formula & symmetry & case & functional & remark & result \\
\hline
La3Mg2In & P4/mmm, No. 123 & - & r2SCAN meta-GGA & - & In NQCC (absolute value) 151 MHz; highest-frequency In NQR line 25.2 MHz \\
CaAc2RhO6 & P21/c, No. 14 & - & HSE06 hybrid DFT & - & maximum absolute local magnetic moment on Rh (atomic-sphere integration) 0.60 μ_B \\
La3ZrSb5(21-30) & P63/mcm, No. 193 & - & r2SCAN+rVV10 & - & workfunction 3.50 eV \\
Ti2PtNiGe2 & R3m, No. 160 & -1% uniaxial strain along [0001] & r2SCAN meta-GGA & - & min. optical phonon freq. at Γ (imag. as negative) 110.7 cm-1; ε∞ (isotropic average) 19.10; directionally averaged long-wavelength refractive index 4.370 \\
Nb6RhAu & Pm-3, No. 200 & - & HSE06 hybrid DFT & - & bulk elastic modulus 213 GPa \\
Zn2SiF8 & C2/m, No. 12 & - & r2SCAN meta-GGA & - & Pugh ratio (K/G) 2.77; longitudinal sound velocity 5.41 km s⁻¹; transverse sound velocity 2.67 km s⁻¹; mean sound velocity vm 3.00 km s⁻¹; Debye temperature 404 K; lower limit of lattice thermal conductivity 1.2 W m⁻¹ K⁻¹ \\
BaMg & Imma & - & PET-OMat-S (machine-learned potential) & - & mean atomic volume 40.3 Å³/atom \\
Al2CS & I-42d & - & r2SCAN meta-GGA & - & C11 187 GPa; C12 85.4 GPa; C13 91.4 GPa; C33 182 GPa; C44 104 GPa; C66 93.6 GPa \\
Ru7Sn3 & C2/m, No. 12 & - & PET-OMAD-S (machine-learned potential) & - & heat of formation 0.17 eV atom⁻¹ \\
clinopyroxene LiCrGe2O6 & P21/c, No. 14 & - & rev-vdW-DF2 & in its own antiferromagnetic order & magnetization M 0.00 μB per atom \\
CsCuHgF6 & Imma & - & r2SCAN meta-GGA & - & shortest Cu–F distance 1.88 Å; shortest Hg–F distance 2.20 Å; shortest Cs–F distance 3.05 Å \\
CISb & Pmmn, No. 59 & - & rev-vdW-DF2 & - & heat of formation 1.29 eV atom⁻¹ \\